DFT results

| Formula | Space group | Theory | Result |
|---|---|---|---|
| In₆ZnMg₅ | Immm, no. 71 | r2SCAN meta-GGA | mean Bader basin volume V_Bader of Mg 8.0 Å³; mean Bader basin volume V_Bader of Zn 22.1 Å³; mean Bader basin volume V_Bader of In 34.1 Å³ |
| InAgMg₅ | P4/mmm, no. 123 | r2SCAN meta-GGA | mean Bader basin volume V_Bader of Mg 11.8 Å³; mean Bader basin volume V_Bader of Ag 47.4 Å³; mean Bader basin volume V_Bader of In 50.9 Å³ |
| Zr₂Hf₅Sc | Fmm2, no. 42 | r2SCAN meta-GGA | mean Bader basin volume V_Bader of Sc 12.9 Å³; mean Bader basin volume V_Bader of Hf 25.5 Å³; mean Bader basin volume V_Bader of Zr 21.0 Å³ |
| Pb₃Ag₂Se₄ | C2/m, no. 12 | r2SCAN+rVV10 | mean Bader basin volume V_Bader of Ag 19.9 Å³; mean Bader basin volume V_Bader of Pb 25.0 Å³; mean Bader basin volume V_Bader of Se 28.6 Å³ |
| Ga₄Ir₅W | P4/mmm, no. 123 | r2SCAN meta-GGA | mean Bader basin volume V_Bader of W 13.2 Å³; mean Bader basin volume V_Bader of Ir 17.6 Å³; mean Bader basin volume V_Bader of Ga 9.8 Å³ |
| Au₂HfSc | P4/mmm, no. 123 | r2SCAN meta-GGA | mean Bader basin volume V_Bader of Sc 10.9 Å³; mean Bader basin volume V_Bader of Hf 14.4 Å³; mean Bader basin volume V_Bader of Au 26.1 Å³ |
| SnAg₉Ca₂ | R-3m, no. 166 | r2SCAN meta-GGA | mean Bader basin volume V_Bader of Ca 14.9 Å³; mean Bader basin volume V_Bader of Ag 21.2 Å³; mean Bader basin volume V_Bader of Sn 30.0 Å³ |
| Al₅NiCo₄ | P4/mmm, no. 123 | r2SCAN meta-GGA | mean Bader basin volume V_Bader of Co 17.9 Å³; mean Bader basin volume V_Bader of Ni 17.3 Å³; mean Bader basin volume V_Bader of Al 5.1 Å³ |